Simulation summary

Compound & Symmetry & Case & Method & Remark & Result \\
\hline
Ba3Fe2O9Zr & P-3m1 & - & r²SCAN+U & has imaginary modes & most negative phonon frequency -101 cm-1 \\
half-Heusler RhScTe & - & (001)-plane biaxial strain: +0.75% & PBEsol & - & calculated minimum direct band gap 0.392 eV \\